| formula | space group | system | functional | remark | result | observed |
|---|---|---|---|---|---|---|
| Sr₃SiO₅ | No. 140 | - | r²SCAN | - | relative permittivity ε_r (electronic contribution, averaged over directions) 3.262; direction-averaged n(0) 1.806; signed birefringence (n_ε − n_ω) -0.002 | Sr3SiO5 (P4/ncc): refractive index 1.795 (at 589 nm, greatest principal value) |
| LiRh₃Cd₄ | No. 139 | - | r²SCAN | - | L* (CIELAB colour) 79; CIELAB a* 2; b* 9; C* 9 | - |
| BaAlSi₅O₂N₇ | No. 1 | - | r²SCAN | - | energy above the hull (EAH) 0.0 meV atom⁻¹; cohesive energy 6.04 eV per atom; theoretical density 3.69 g/cm^3 | - |
| Hf₃Pd₁₂Al | No. 123 | - | r²SCAN | - | PDOS(E_F) of hafnium 5d orbitals per eV per atom of Hf 0.15; PDOS(E_F) of palladium 4d orbitals per eV per atom of Pd 0.035; PDOS(E_F) of aluminum 3p orbitals per eV per atom of Al 0.14 | - |
| Ti3VIr2 | P-3m1 | - | r²SCAN | - | interband contribution to ε_2 at 0.5 eV 39; interband contribution to ε_2 at 0.75 eV 32; interband contribution to ε_2 at 1 eV 35; interband contribution to ε_2 at 1.25 eV 34; interband contribution to ε_2 at 1.5 eV 35; interband contribution to ε_2 at 2 eV 35 | - |
| C₁₆H₁₂FNO₂S | No. 2 | - | r²SCAN+rVV10 | - | C 2p orbital occupancy per atom 2.8; C 2p-band center vs. VBM (occupied states) -4.64 eV; H 1s orbital occupancy per atom 0.7; H 1s-band center vs. VBM (occupied states) -5.83 eV; O 2p orbital occupancy per atom 4.7; O 2p-band center vs. VBM (occupied states) -4.43 eV | - |
| MnTiS₄ | No. 10 | - | r²SCAN+rVV10 | - | compression modulus 39 GPa | - |
| CsLi₂BS₃ | No. 62 | - | r²SCAN | - | Cs-site V_zz 5.83 ×10²¹ V/m²; asymmetry parameter of the electric field gradient at Cs 0.54; modulus of the cesium nuclear quadrupole coupling e²Qq/h 0.483 MHz; highest pure quadrupole resonance frequency of cesium 0.100 MHz; Li-site V_zz 0.10 ×10²¹ V/m²; asymmetry parameter of the electric field gradient at Li 0.99 | - |
| Y₅CuTe₄ | No. 87 | - | r²SCAN+rVV10 | - | dip position in the reflection spectrum 500 nm; reflectance R(λ_dip) 24 % | - |
| Pd₁₄CuSn | No. 38 | recoil-free γ-ray resonance absorption by tin-119 | r²SCAN | - | Sn isomer shift relative to CaSnO₃ or SnO₂ 1.46 mm/s; tin quadrupole splitting Δ -0.35 mm/s; Sn-site V_zz 3.82 ×10²¹ V/m²; asymmetry parameter of the electric field gradient at Sn 0.83 | - |
| ordered SnS₀.₄Se₀.₂Te₀.₄ | No. 107 | at p = 2 GPa | HSE03 | doubtful: the gap is so narrow that the bands may be crossed or inverted | theoretical bandgap energy 0.1 eV | - |
| L10 MnAl | - | for T = 300 K | r²SCAN | - | phonon frequency below which 50% of the heat is carried for a grain size of 100 nm 166 cm^-1; phonon frequency below which 90% of the heat is carried for a grain size of 100 nm 276 cm^-1 | - |
| L21 Ni₂HfSn | - | neutral missing hafnium atom, Hf-rich regime | r²SCAN | - | formation energy of the unrelaxed defect 2.86 eV; net moment change 0.0 μ_B | - |
| Na3H5Se4O16 | P-1 | - | r²SCAN | - | compression modulus 25 GPa | - |
| Hg2Zn2OF6 | Fd-3m | at 300 K | r²SCAN | - | third-order anharmonic force in classically sampled thermal configurations as a percent of the harmonic force 21; percent of heat-carrying phonon scattering due to four-phonon processes 12; percent of lattice heat conduction due to interband phonon tunneling 28 | - |
| NiRhSe₆ | No. 2 | - | r²SCAN | - | Ni-site V_zz -12.1 ×10²¹ V/m²; asymmetry parameter of the electric field gradient at Ni 0.12; modulus of the nickel nuclear quadrupole coupling e²Qq/h 47.5 MHz; highest pure quadrupole resonance frequency of nickel 23.8 MHz; Rh-site V_zz 2.78 ×10²¹ V/m²; asymmetry parameter of the electric field gradient at Rh 0.84 | - |
| calcium ferrite-type SrIn₂O₄ | - | - | r²SCAN, of the electrons alone, at long wavelengths | - | Δn 0.047; refraction index 2.042 | - |
| anti-Ruddlesden-Popper Sr4P2O | I4/mmm | - | r²SCAN+rVV10 | - | G 38.0 GPa; Young's modulus E 93.0 GPa; Poisson coefficient 0.22; theoretical density 3.90 g/cm^3; bulk modulus (K) 56.2 GPa; universal elastic anisotropy index 0.20 | - |
| a-SiO₂/largely crystalline HfO₂ stack with a dipole layer of 50% Na/50% Zr oxide | - | - | r²SCAN with HSE06's opening | a learned potential made the glass | theoretical slab E_g 4.829 eV | - |
| CaPd₄In₆ | No. 121 | - | r²SCAN | - | average QTAIM atomic volume of Ca 15.3 Å3; average QTAIM atomic volume of Pd 21.7 Å3; average QTAIM atomic volume of In 23.5 Å3 | - |
| RhAl₃ | No. 15 | - | N12 | - | atomic volume 14 Å³ per atom | - |
| Na₂BaCuF₈ | No. 2 | - | r²SCAN | - | NN Cu–F separation 1.87 Å; d_NN(F–F) 1.97 Å; NN Na–F separation 2.26 Å; NN Ba–F separation 2.73 Å | - |
| C₁₂H₁₄BiBr₅N₂ | No. 4 | - | r²SCAN+rVV10 | - | average electron effective mass 4.10 m0 | - |
| In2Al2PSb3 | P3m1 | - | r²SCAN | - | lowest zone-center optical phonon frequency (negative if imaginary) 33.80 cm^-1 | - |
| Hg₂InCl | No. 63 | - | r²SCAN+rVV10 | - | In-site V_zz -7.48 ×10²¹ V/m²; asymmetry parameter of the electric field gradient at In 0.06; modulus of the indium nuclear quadrupole coupling e²Qq/h 140 MHz; highest pure quadrupole resonance frequency of indium 23.3 MHz; Cl-site V_zz -0.69 ×10²¹ V/m²; asymmetry parameter of the electric field gradient at Cl 0.95 | - |
| GaAs₀.₅₆₂₅Sb₀.₄₃₇₅–CdS₀.₆₈₇₅Se₀.₃₁₂₅ heterointerface on a (110) InP substrate | - | - | HSE06 + spin-orbit coupling | - | valence-band edge of GaAs₀.₅₆₂₅Sb₀.₄₃₇₅ above that of CdS₀.₆₈₇₅Se₀.₃₁₂₅ 1.516 eV; theoretical band gap of GaAs₀.₅₆₂₅Sb₀.₄₃₇₅ 0.653 eV; theoretical band gap of CdS₀.₆₈₇₅Se₀.₃₁₂₅ 1.799 eV | - |
| HfCoPdGa | No. 216 | - | r²SCAN | - | dip position in the reflection spectrum 610 nm; reflectance R(λ_dip) 43 % | - |
| CuGaAl₄ | No. 12 | - | r²SCAN | - | interband contribution to ε_2 at 3 eV 12; interband contribution to ε_2 at 5 eV 3.3 | - |
| Y2AuSn | Amm2 | - | r²SCAN | - | interband contribution to ε_2 at 0.5 eV 29; interband contribution to ε_2 at 0.75 eV 23; interband contribution to ε_2 at 1 eV 21; interband contribution to ε_2 at 1.25 eV 14; interband contribution to ε_2 at 1.5 eV 25; interband contribution to ε_2 at 2 eV 18 | - |
| Ba₃Pt₇Sn₂ | No. 166 | - | r²SCAN | - | PDOS(E_F) of barium 5d orbitals per eV per atom of Ba 0.29; PDOS(E_F) of platinum 5d orbitals per eV per atom of Pt 0.24; PDOS(E_F) of tin 5s orbitals per eV per atom of Sn 0.048; PDOS(E_F) of tin 5p orbitals per eV per atom of Sn 0.35 | - |
| amorphous As36Ge28S36 | - | - | r²SCAN+rVV10 | a learned potential made the glass | mean Born effective charge of arsenic 0.09 e; mean Born effective charge of germanium 2.22 e; mean Born effective charge of sulfur -1.79 e | - |
| La₂Pt₄AgGe₃ | No. 115 | - | r²SCAN | - | PDOS(E_F) of lanthanum 5d orbitals per eV per atom of La 0.54; PDOS(E_F) of lanthanum 4f orbitals per eV per atom of La 0.074; PDOS(E_F) of platinum 5d orbitals per eV per atom of Pt 0.31; PDOS(E_F) of silver 4d orbitals per eV per atom of Ag 0.065; PDOS(E_F) of germanium 4s orbitals per eV per atom of Ge 0.034; PDOS(E_F) of germanium 4p orbitals per eV per atom of Ge 0.41 | - |